With r2SCAN, we obtain for rhombohedral trimagnesium diborate (Mg3(BO3)2) (R-3c, rhombohedral) a m* of holes parallel to the (001) plane of 1.1 m_0 and a hole eff. mass (c direction) of 20 m_0.
Calculations on CsPHSe3 (C2/m) with r²SCAN+rVV10 yield a hole effective mass at 6° from the a axis of 0.63 m_0, an effective mass of holes in the b direction of 0.76 m_0 and a m_h at 6° to the (001) plane normal of 3.2 m_0.
Calculations on tetragonal Li2MgTiO4 (I-4m2, tetragonal) with r2SCAN yield a m* of holes parallel to the (001) plane of 1.2 m_0 and a hole eff. mass (c direction) of 9.2 m_0.
Calculations on trigonal FePd2O6 (P-31m, trigonal) with r²SCAN+rVV10 yield a m* of holes parallel to the (001) plane of 3.9 m_0 and a hole eff. mass (c direction) of 4.2 m_0.
With r²SCAN+rVV10, we obtain for triclinic C14H14F2N2NiO10S2 (P-1, triclinic) a hole effective mass m_h* at 13° to the [111] axis of 11 m_0 and a hole effective mass m_h* at 18° to the [1−1−1] axis of 36 m_0.
Calculations on monoclinic CaIn2F8 (C2/m, monoclinic) with r2SCAN yield a hole effective mass m_h* at 17° to the [10−1] axis of 1.9 m_0, a hole effective mass m_h* at 10° to the [101] axis of 27 m_0 and an effective mass of holes in the b direction of 33 m_0.
With r²SCAN+U, we obtain for monoclinic CsFeCr2O8 (C2/m, monoclinic) an effective mass of holes in the b direction of 2.1 m_0 and a hole effective mass along the a axis of 3.4 m_0.
With r2SCAN, we obtain for orthorhombic gadolinium orthoaluminate (GdAlO3) (Imma, orthorhombic) a hole effective mass along the a axis of 1.6 m_0, a hole eff. mass (c direction) of 1.8 m_0 and an effective mass of holes in the b direction of 2.5 m_0.
With r²SCAN+rVV10, we obtain for trigonal HgGeS (P3m1, trigonal) a m* of holes parallel to the (001) plane of 4.4 m_0 and a hole eff. mass (c direction) of 0.15 m_0.
Calculations on monoclinic ordered K0.5Na0.5SbO2 (C2, monoclinic) with r2SCAN yield a hole eff. mass (c direction) of 1.1 m_0, an effective mass of holes in the b direction of 4.4 m_0 and an effective mass of holes normal to the (100) plane of 4.8 m_0.
Calculations on monoclinic Sr2SiSe2S2 (P2_1/m, monoclinic) with r²SCAN+rVV10 yield an effective mass of holes in the b direction of 0.41 m_0, a m_h at 7° to the (001) plane normal of 1.3 m_0 and a hole effective mass at 7° from the a axis of 2.1 m_0.
Calculations on Sr3Al2WO9 (P-3m1) with r2SCAN yield a m* of holes parallel to the (001) plane of 1.1 m_0 and a hole eff. mass (c direction) of 7.6 m_0.